formula & space group & case & functional & remark & result \\
\hline
orthorhombic V3Cu & Cmmm & in the unit cell of V3Pd & r2SCAN & - & electron-phonon resistivity at 300 K 41.6 μΩ·cm \\
tetragonal AgIn3As2S2 & P-4m2 & electrons as charge carriers & r2SCAN + SOC & The undoped crystal's own electrons and holes change the coefficient by 10 μV/K or more up to 10¹⁸ per cm³ at 600 K and up to 10¹⁹ at 900 K, and the second set's often at heavier doping and lower temperature too. Those values hang on the gap, and on giving electrons and holes the same relaxation time. r2SCAN usually makes a gap too narrow & Seebeck coefficient at 900 K and a carrier concentration of 1e+18 cm⁻³ -114 μV K⁻¹; Seebeck coefficient at 900 K and a carrier concentration of 1e+19 cm⁻³ -120 μV K⁻¹ \\